Simulation summary

According to r2SCAN + SOC, Be2Si2AsP3 (space group C2, #5) has a undoped conductivity over relaxation time (best conducting, 600 K) of 3.5e-05 ×10¹⁸ per Ω m s, a undoped conductivity over relaxation time (best conducting, 900 K) of 0.0041 ×10¹⁸ per Ω m s, a undoped conductivity over relaxation time (second, 600 K) of 2.5e-05 ×10¹⁸ per Ω m s, a undoped conductivity over relaxation time (second, 900 K) of 0.0034 ×10¹⁸ per Ω m s, a undoped conductivity over relaxation time (third, 600 K) of 2.3e-05 ×10¹⁸ per Ω m s and a undoped conductivity over relaxation time (third, 900 K) of 0.0032 ×10¹⁸ per Ω m s.

According to optB86b-vdW, Bi2Ge3Se6 (space group R-3m, #166) has a density of 6.61 g/cm³ and an energy above competing phases of 11 meV/atom.

According to hybrid DFT (HSE06), TiSn3S6Se2 (space group C2, #5) has a theoretical widest gap near the Fermi level of 0.967 eV and a theoretical gap between filled and empty levels of 0.967 eV.

At the DFT (r2SCAN) level, Sc2Ni2Ag (space group P4/mbm, #127) shows a field gradient Vzz (Sc) of 2.50 ×10²¹ V/m², a field gradient's asymmetry (Sc) of 0.03, a quadrupole coupling size (Sc) of 13.3 MHz, a highest NQR line (Sc) of 2.85 MHz, a field gradient Vzz (Ni) of 5.02 ×10²¹ V/m² and a field gradient's asymmetry (Ni) of 0.11.

According to r2SCAN+U, Mg2NiO3 (space group Immm, #71) (at 600 K) has a frequency below which heat is carried (50%) of 99 cm-1 and a frequency below which heat is carried (90%) of 338 cm-1.

At the DFT (r2SCAN) level, Pt12AuIn3 (space group P4/mmm, #123) shows a formation energy of -0.30 eV/atom.

According to r2SCAN+rVV10, Y4AuTe2Se (space group P2/m) has an interband ε2 (3 eV) of 5.8 and an interband ε2 (5 eV) of 7.7.

According to r2SCAN+rVV10, C27H28AsI2PPd (space group P1, #1) has a theoretical band gap of 2.19 eV.

At the hybrid DFT (HSE06) level, ZrWPtS6 (space group P3m1) shows a theoretical band gap of 0.00 eV.

According to r2SCAN+rVV10, monolayer WS2 on Ir(110) has a unrelaxed work of separation of 1.718 J/m², a spacing of 2.178 Å and a work function of the contact of 4.891 eV.

According to r2SCAN+U, Co5AlO8 (space group R-3m) has a highest phonon frequency of 733 cm-1, a mean phonon frequency of 440 cm-1, a Debye temperature of the mean phonon frequency of 845 K, a widest phonon gap of 0 cm-1, a zero point energy of 81.9 meV/atom and an isochoric specific heat at 298 K of 0.532 J/(g K).

According to r2SCAN with HSE06 band edges, an oxygen atom occupying a phosphorus lattice site (O_P) in AlSiP (space group P3m1, #156) (site 1b at 1/3 2/3 0.09, in the growth that favours it most) has a formation energy with Fermi level in mid gap of 2.22 eV.

At the hybrid DFT (HSE06) level, RbPbCrCl6 (space group P312, #149) shows a sizes of the largest moments within atomic spheres (Cr) of 2.77 μB.

According to DFT (r2SCAN), W2Fe (space group I4/mcm, #140) has a field gradient Vzz (W) of -6.88 ×10²¹ V/m², a field gradient's asymmetry (W) of 0.08, a field gradient Vzz (Fe) of 0.65 ×10²¹ V/m² and a field gradient's asymmetry (Fe) of 0.00.

According to HSE06 + SOC, IrBiP (space group P2_1/c, #14) has a undoped Seebeck coefficient (third, 300 K) of 152 μV/K, a undoped Seebeck coefficient (third, 600 K) of 103 μV/K and a undoped Seebeck coefficient (third, 900 K) of 50 μV/K.

At the RPA@r2SCAN level, Hf4ZnGaN2 (space group P-6m2) shows a formation energy of -1.04 eV/atom.

According to r2SCAN+rVV10, Ba8Pd3Pt (space group R-3m, #166) has a shear modulus of 6.5 GPa, a Young's modulus of 16.9 GPa, a Poisson ratio of 0.30, a density of 5.01 g/cm³, a hydrostatic bulk modulus of 13.2 GPa and a universal anisotropy index of 1.2.

According to DFT (r2SCAN), Rb3NpO4(OH)2·H2O (space group P2_1/c, #14) has an energy above hull of 0.0 meV/atom, a cohesive energy of 4.28 eV/atom, a density of 4.61 g/cm³ and a formation energy with spin-orbit coupling of -1.916 eV/atom.

At the PBEsol0 level, InAl2P3 (space group Pmn21) shows a theoretical band gap of 2.47 eV.

According to DFT (r2SCAN), La4GeTe3 (space group Cmmm) has a formation energy of -1.71 eV/atom.

According to DFT (r2SCAN), Ba5Au4Zn (space group P4/mmm, #123) has a permittivity at 633 nm (ε1) of -3.0 and a permittivity at 633 nm (ε2) of 6.3.

At the r2SCAN with HSE06 band edges level, an aluminum atom occupying a magnesium lattice site (Al_Mg) in Ba2MgSi2O7 (space group C2/c, #15) shows a zero phonon line (hole capture at charge 0) of 5.70 eV, a relaxation energy (hole capture at charge 0) of 0.78 eV, a mean phonon energy (hole capture at charge 0) of 68 meV, a lower bound on the Huang Rhys factor (hole capture at charge 0) of 11.5, a classical barrier to nonradiative capture (hole capture at charge 0) of 7.71 eV and an emission peak if radiative (hole capture at charge 0) of 4.92 eV.

According to DFT (r2SCAN), MnRh16Pt7 (space group Cm, #8) has a largest atomic moment of 3.78 μB, a magnetisation of 0.00 T, a size of the spin polarisation at Fermi level of 0.00 % and a lead of parallel spins over the best other order of -22 meV per magnetic atom.

At the DFT (r2SCAN) level, Fe6AlB2 (space group Immm, #71) shows a plasma frequency of 2.85 eV, a rms Fermi velocity of 2.57 ×10⁵ m/s, a resistivity times mean free path of 18.8 ×10⁻¹⁶ Ω m², a lowest plasma frequency of 2.77 eV, a highest plasma frequency of 2.96 eV and a resistivity times mean free path along best axis of 18.6 ×10⁻¹⁶ Ω m².